Computed values

crystal	symmetry	method	result	observed
indium(III) phosphide	-	MS2	elastic constant C33 96.1 GPa; elastic constant C44 43.1 GPa; elastic constant C66 43.1 GPa	C44 = 45.6 GPa (zincblende, 300 K)
Rb$_3$Ge$_2$Br$_7$	P2$_1$/c	r2SCAN+rVV10	calculated least direct gap 3.16 eV	-
TaAgAl$_2$	P4/mmm	r²SCAN	interband ε2 (3 eV) 13; interband ε2 (5 eV) 12	-
LiTlO	P6$_3$mc	MVS	hole mass (harmonic mean over directions) 0.771 m_e	-